Calculated properties

1. Sc2IrGe2 (P4/mbm): r²SCAN interband ε_2 averaged over 800–2500 nm 18
2. CuBe2BS4 (I-42m), temperature: 300: Boltzmann equation in the hybrid HSE06 average lattice thermal conductivity at 300 K (HSE06) 21.3 W m⁻¹ K⁻¹, phonon thermal conductivity κ_ph in the direction where it is lowest, from the Boltzmann equation with HSE06 at 300 K 20.72 W m⁻¹ K⁻¹, anisotropy factor κ_lat(max)/κ_lat(min) at T = 300 K from the BTE with the HSE06 hybrid functional 1.08, mode-averaged relative phonon linewidth ⟨Γ/ω⟩ (HSE06 + BTE, 300 K) 0.81 %, relative coherence contribution to the lattice thermal conductivity at 300 K (BTE, HSE06) 0.97 %
3. Ga2O3 (Pbcn), holes: r²SCAN + spin-orbit coupling Seebeck coefficient at 900 K and a carrier concentration of 1e+18 cm⁻³ 922 μV/K, Seebeck coefficient at 900 K and a carrier concentration of 1e+19 cm⁻³ 724 μV/K, Seebeck coefficient at 900 K and a carrier concentration of 1e+20 cm⁻³ 525 μV/K, Seebeck coefficient at 900 K and a carrier concentration of 1e+21 cm⁻³ 327 μV/K
4. Y2Mg3In3 (Pmmm): r²SCAN phonon-limited resistivity at 300 K along the most conductive direction (r2SCAN, with any spin-orbit correction) 16.72 μΩ·cm
5. CaLuO(BO3) (Pnma): r²SCAN hole effective mass along the c axis 3.6 mₑ, hole mass along the b-axis 3.8 mₑ, a-axis hole effective mass 4.4 mₑ
6. CsFe2Br8 (C2/m): r²SCAN+U+rVV10 average QTAIM charge of Cs 0.87 e, average QTAIM charge of Fe 1.41 e, average QTAIM charge of Br -0.46 e
7. NiAs-type TiSb: r²SCAN minimum optical phonon frequency ω_min at the Γ point (imaginary modes negative) 141.8 cm^-1
8. Li5Tl2 (R-3m): r²SCAN phonon cutoff energy 46 meV